First-principles data

r²SCAN gives Pd2IrSb6 (P-31m) a Bader volume averaged over Ir sites of 24.0 Å³, a Bader volume averaged over Pd sites of 19.4 Å³ and a Bader volume averaged over Sb sites of 24.8 Å³. r²SCAN gives Ir6CrW (P-6m2) a Bader volume averaged over W sites of 11.8 Å³, a Bader volume averaged over Cr sites of 8.9 Å³ and a Bader volume averaged over Ir sites of 15.4 Å³. r²SCAN+rVV10 predicts that La8Sb3As3 (C2) has a Bader volume averaged over La sites of 25.0 Å³, a Bader volume averaged over Sb sites of 40.0 Å³ and a Bader volume averaged over As sites of 33.7 Å³. r²SCAN predicts that Zn3Cu4Mg2 (C2/m) has a Bader volume averaged over Mg sites of 5.6 Å³, a Bader volume averaged over Cu sites of 16.2 Å³ and a Bader volume averaged over Zn sites of 16.0 Å³. r²SCAN predicts that iron diboride (Pnma) has a Bader volume averaged over Fe sites of 8.2 Å³ and a Bader volume averaged over B sites of 6.5 Å³. r²SCAN gives Sn2Au4Ba3 (C2/m) a Bader volume averaged over Ba sites of 28.3 Å³, a Bader volume averaged over Au sites of 31.9 Å³ and a Bader volume averaged over Sn sites of 32.8 Å³. r²SCAN predicts that double perovskite OsYBa2O6 has a Bader volume averaged over Ba sites of 22.6 Å³, a Bader volume averaged over Y sites of 11.7 Å³, a Bader volume averaged over Os sites of 10.5 Å³ and a Bader volume averaged over O sites of 13.2 Å³. r²SCAN predicts that Pt5RhLa6 (C2/m) has a Bader volume averaged over La sites of 21.8 Å³, a Bader volume averaged over Rh sites of 29.9 Å³ and a Bader volume averaged over Pt sites of 32.0 Å³. r²SCAN+U gives MnGeF4 (Pmn21) a Bader volume averaged over Mn sites of 11.9 Å³, a Bader volume averaged over Ge sites of 17.8 Å³ and a Bader volume averaged over F sites of 14.8 Å³. r²SCAN gives Ru2Mg5Ce (P42/ncm) a Bader volume averaged over Ce sites of 22.8 Å³, a Bader volume averaged over Mg sites of 9.3 Å³ and a Bader volume averaged over Ru sites of 48.6 Å³. r²SCAN predicts that GaCuPd4 (Cmmm) has a Bader volume averaged over Pd sites of 15.8 Å³, a Bader volume averaged over Cu sites of 10.6 Å³ and a Bader volume averaged over Ga sites of 11.0 Å³. r²SCAN gives MgBiSrBaO6 (F-43m) a Bader volume averaged over Ba sites of 21.9 Å³, a Bader volume averaged over Sr sites of 17.6 Å³, a Bader volume averaged over Bi sites of 11.6 Å³, a Bader volume averaged over Mg sites of 4.5 Å³ and a Bader volume averaged over O sites of 14.2 Å³. r²SCAN predicts that Ca4GeSi (R-3m) has a Bader volume averaged over Ca sites of 17.1 Å³, a Bader volume averaged over Ge sites of 57.9 Å³ and a Bader volume averaged over Si sites of 57.8 Å³. r²SCAN predicts that Co5FrSe8 (C2/m) has a Bader volume averaged over Fr sites of 34.6 Å³, a Bader volume averaged over Co sites of 10.4 Å³ and a Bader volume averaged over Se sites of 23.4 Å³. r²SCAN predicts that TaBi2LaO7 (Imma) has a Bader volume averaged over La sites of 18.7 Å³, a Bader volume averaged over Bi sites of 18.2 Å³, a Bader volume averaged over Ta sites of 9.0 Å³ and a Bader volume averaged over O sites of 14.4 Å³. r²SCAN+rVV10 predicts that Li2NaI2Br (Cmc21) has a Bader volume averaged over Na sites of 10.9 Å³, a Bader volume averaged over Li sites of 4.0 Å³, a Bader volume averaged over I sites of 60.7 Å³ and a Bader volume averaged over Br sites of 50.1 Å³. r²SCAN gives Al9Co2Eu (P6/mmm) a Bader volume averaged over Eu sites of 22.5 Å³, a Bader volume averaged over Co sites of 34.4 Å³ and a Bader volume averaged over Al sites of 12.7 Å³. r²SCAN gives In2La4S (C2/m) a Bader volume averaged over La sites of 29.3 Å³, a Bader volume averaged over In sites of 40.7 Å³ and a Bader volume averaged over S sites of 27.7 Å³. r²SCAN predicts that SrMg4Cu (Pmma) has a Bader volume averaged over Sr sites of 23.3 Å³, a Bader volume averaged over Mg sites of 18.2 Å³ and a Bader volume averaged over Cu sites of 51.9 Å³. r²SCAN+rVV10 gives CrAgO4 (C2/m) a Bader volume averaged over Ag sites of 15.1 Å³, a Bader volume averaged over Cr sites of 7.3 Å³ and a Bader volume averaged over O sites of 14.7 Å³. r²SCAN gives Np2BaN4 (Fd-3m) a Bader volume averaged over Ba sites of 27.7 Å³, a Bader volume averaged over Np sites of 17.1 Å³ and a Bader volume averaged over N sites of 15.8 Å³. r²SCAN predicts that Ir5Co2La12 (C2/m) has a Bader volume averaged over La sites of 26.4 Å³, a Bader volume averaged over Co sites of 23.2 Å³ and a Bader volume averaged over Ir sites of 37.4 Å³. r²SCAN+rVV10 predicts that C6H8N2OS (P21/c) has a Bader volume averaged over C sites of 9.2 Å³, a Bader volume averaged over H sites of 5.8 Å³, a Bader volume averaged over O sites of 18.1 Å³, a Bader volume averaged over N sites of 12.3 Å³ and a Bader volume averaged over S sites of 31.4 Å³.